Computed values

## Ra2Eu(BO3)2 (C2/m, monoclinic)
r²SCAN results
Ra 6d contribution to N(EF) in states per eV per Ra atom: 0.002
Eu 5d contribution to N(EF) in states per eV per Eu atom: 0.001
Eu 4f contribution to N(EF) in states per eV per Eu atom: 0.47
B 2p contribution to N(EF) in states per eV per B atom: 0.001
O 2p contribution to N(EF) in states per eV per O atom: 0.001

## Sc3Zr3CuTe2 (P-62m, hexagonal)
r²SCAN results
unscreened plasma energy of the conduction electrons: 2.53 eV
lowest unscreened intraband plasma energy over electric-field directions: 1.92 eV
lowest bulk plasmon energy: 16.43 eV
solar absorptance αs (opaque): 49 %
luminous transmittance of a 10 nm thick film: 31 %
bandwidth of hyperbolic dispersion: 0.00 eV

## V2OF5 (P1, triclinic)
r²SCAN+U and HSE06 results
remark: signs depend on the cell's orientation
piezoelectric strain tensor component d11: -0.2 pC/N
piezoelectric strain tensor component d12: -0.5 pC/N
piezoelectric strain tensor component d13: 0.8 pC/N
piezoelectric strain tensor component d14: -1.2 pC/N
piezoelectric strain tensor component d15: -0.9 pC/N
piezoelectric strain tensor component d16: -0.6 pC/N

## SnW3S3Se5 (P3m1, trigonal)
HSE06+D3(BJ) results
remark: doubtful: the gap is so narrow that the bands may be crossed or inverted
calculated Eg^dir: 1.268 eV

## C14H20CoN8O8 (P-1, triclinic)
r²SCAN+rVV10 results
Co-site Vzz: 10.8 ×10²¹ V/m²
EFG asymmetry parameter η at the Co site: 0.11
magnitude of the Co quadrupole coupling constant: 109 MHz
maximum cobalt nuclear quadrupole resonance (NQR) frequency: 23.4 MHz

## Li2LaGdF8 (I-4, tetragonal)
r²SCAN results
net magnetization: 0.52 T

## CsBeScSe3 (Cmcm, orthorhombic)
r²SCAN+rVV10 results
avg. Bader charge (Cs): 0.81 e
avg. Bader charge (Be): 1.63 e
avg. Bader charge (Sc): 1.81 e
avg. Bader charge (Se): -1.42 e

## Pt2SnTe3 (C2/m, monoclinic)
r²SCAN results
shear modulus G: 23 GPa
Young's modulus (Y): 59 GPa

## WBrCl3 (P-1)
HSE06 results
max. abs. magnetic moment per W atom (within atomic spheres): 1.15 μB

## LiNp4O12 (P-1)
r²SCAN+U results
total ms (with SOC): 0.91 μB per formula unit

## C2H6N4O (P2_1/c, monoclinic)
r²SCAN + spin-orbit coupling results
r²SCAN bandgap including SOC: 5.09 eV

## SrBiO3 (C2/m)
r²SCAN + spin-orbit coupling results
remark: The undoped crystal's own electrons and holes change the coefficient by 10 μV/K or more up to 10¹⁸ per cm³ at 600 K and up to 10¹⁹ at 900 K, and the second set's often at heavier doping and lower temperature too. Those values, of which some even have their sign reversed, hang on the gap, and on giving electrons and holes the same relaxation time. r2SCAN usually makes a gap too narrow. HSE06 gives these bands a gap of 0.97 eV
intrinsic Seebeck coefficient at 300 K: -343 uV/K
intrinsic Seebeck coefficient at 600 K: -172 uV/K
intrinsic Seebeck coefficient at 900 K: -128 uV/K

## beta-AgVO3 (C2/m)
HSE06 results
calculated Eg (direct): 3.38 eV
calculated Eg (with SOC): 3.29 eV

## CaCu4As2 (R-3m, rhombohedral)
HSE06 + spin-orbit coupling results
σa/τ (undoped, 300 K): 200 ×10¹⁸ per Ω m s
σa/τ (undoped, 600 K): 190 ×10¹⁸ per Ω m s
σa/τ (undoped, 900 K): 190 ×10¹⁸ per Ω m s
relaxation-time-normalized electrical conductivity of the undoped crystal parallel to the c axis at 300 K: 140 ×10¹⁸ per Ω m s
relaxation-time-normalized electrical conductivity of the undoped crystal parallel to the c axis at 600 K: 140 ×10¹⁸ per Ω m s
relaxation-time-normalized electrical conductivity of the undoped crystal parallel to the c axis at 900 K: 140 ×10¹⁸ per Ω m s

## TiCuAgZn (F-43m, cubic)
r²SCAN results
R(450 nm): 40 %
R(550 nm): 40 %
R(633 nm): 50 %
R(650 nm): 49 %

## ScAl3N4(010) [wurtzite (11-20)]/CuGaSe2(103) junction
r²SCAN+rVV10 with HSE06 band edges results
barrier height for holes going from ScAl3N4 to CuGaSe2: -1.17 eV
barrier height for electrons going from CuGaSe2 to ScAl3N4: 2.51 eV

## germanium diphosphide (GeP2) (Pbam, orthorhombic)
r²SCAN+rVV10 results
r.m.s. amplitude of vibration of germanium parallel to the a axis at 298 K: 0.101 Å
rms displacement of Ge along the b axis at 298 K: 0.112 Å
rms displacement of Ge along c at 298 K: 0.081 Å
r.m.s. amplitude of vibration of phosphorus parallel to the a axis at 298 K: 0.106 Å
rms displacement of P along the b axis at 298 K: 0.112 Å
rms displacement of P along c at 298 K: 0.088 Å

## Na3NiCo3O8 (R-3m, rhombohedral)
HSE06 results
calculated Eg (direct): 2.64 eV
calculated Eg (with SOC): 2.62 eV

## VCu3Zn2 (P4/mmm, tetragonal)
SCAN results
mean density of states in a window of roughly ±0.4 eV centred on EF: 0.495 states/eV per atom

## Ba7Rh(BO3)6 (R-3, rhombohedral)
r²SCAN results
effective mass of electrons: 31.00 m_0

## Sc6TaO12 (R-3)
r²SCAN results
net magnetization: 0.053 T
spin polarisation P(EF): -90 %

## Rb4CaBr6 (R-3c)
r²SCAN+rVV10 results
remark: without LO-TO splitting
highest optical phonon frequency at Γ: 209 cm⁻¹

## MgNiSb (Pnma, orthorhombic)
r²SCAN results
Ni 3d contribution to N(EF) in states per eV per Ni atom: 0.69
Sb 5s contribution to N(EF) in states per eV per Sb atom: 0.030
Sb 5p contribution to N(EF) in states per eV per Sb atom: 0.50

## WSSe (P-6m2, hexagonal), biaxially strained by -0.5% in the (0001) plane
r²SCAN+D3(BJ) results
effective mass of electrons: 0.42 m_0

## La3ZnGaSe7 (P63), Zn on Ga's site
HSE06 results
charge-state transition level (+/-) referenced to the VBM: 0.37 eV
charge-state transition level (+/-) under the CBM: 2.08 eV

## ordered Ni3Sn0.25Ge0.75 (P4/mmm, tetragonal)
r²SCAN results
calculated Eg (with SOC): 0.00 eV

## Rb3NaNi2Cl9 (P-3m1, trigonal)
r²SCAN+U+rVV10 results
local magnetic moment on Ni: 1.53 μB

## ordered Rh2As0.5P0.5 (P4/mmm, tetragonal)
r²SCAN results
avg. Bader charge (Rh): -0.07 e
avg. Bader charge (As): 0.22 e
avg. Bader charge (P): 0.07 e

## Sc3As2Te (P63/mmc)
r²SCAN results
Sc 3d contribution to N(EF) in states per eV per Sc atom: 0.53
As 4s contribution to N(EF) in states per eV per As atom: 0.001
As 4p contribution to N(EF) in states per eV per As atom: 0.031
Te 5s contribution to N(EF) in states per eV per Te atom: 0.003
Te 5p contribution to N(EF) in states per eV per Te atom: 0.033

## NiAl (Pmmn)
SCAN+rVV10 results
mean density of states in a window of roughly ±0.2 eV centred on EF: 0.536 states/eV per atom
average band velocity magnitude at EF: 4.785 10⁵ m/s

## PtAg2Au5 (Pbam, orthorhombic)
r²SCAN results
unscreened plasma energy of the conduction electrons: 6.62 eV
lowest unscreened intraband plasma energy over electric-field directions: 6.48 eV
quasi-static Q_LSPR (−ε1/ε2) at 633 nm: 0.82
solar absorptance αs (opaque): 28 %
luminous transmittance of a 10 nm thick film: 35 %
bandwidth of hyperbolic dispersion: 0.00 eV

## Na3Ca2SbS6 (C2/m, monoclinic)
r²SCAN results
enthalpy of formation: -1.43 eV atom⁻¹